Calculated properties

Task: estimate the DFT (r2SCAN) result for Hf5N4 (R-3m).
Answer: avg. Bader charge (Hf) 1.60 e and avg. Bader charge (N) -2.00 e

Task: estimate the MACE-MPA-0 (machine-learned potential) result for SrCaZr2O6 (I-42m) (remark: without LO-TO splitting).
Answer: highest phonon wavenumber at q = 0 (without LO–TO splitting) 772 1/cm

Task: estimate the DFT (PBEsol) result for YCdSi (P-62m) (same cell size and shape as YAgSi).
Answer: theoretical energy band gap 0.00 eV

Q: What does DFT (r2SCAN) give for ordered Ba0.75Sr2.25AlO4F (P422)?
A: The bulk modulus K is 100 GPa.

Q: What does DFT (r2SCAN) give for Bi5Al2O12 (C2/m)?
A: The μ_0M_s is 0.046 T and the P(EF) is -72 %.

Q: What does r2SCAN+rVV10 give for cubic FeS2(100) on tetragonal InGaP2(001) [zincblende (100)]?
A: The shortest interfacial contact distance is 2.37 Å.

Q: What does DFT (r2SCAN) give for Ba2Tb2Cu2Ti2O11 (P4/mmm) (remark: 4f levels left out)?
A: The E_above_hull is 38 meV per atom, the ρ_calc is 6.99 g/cm3 and the net moment of the non-4f electrons is 0.00 μB per formula unit.

Task: estimate the DFT (r2SCAN) result for LaIn(AsO4)2 (I-4).
Answer: elastic tensor component C16 17.1 GPa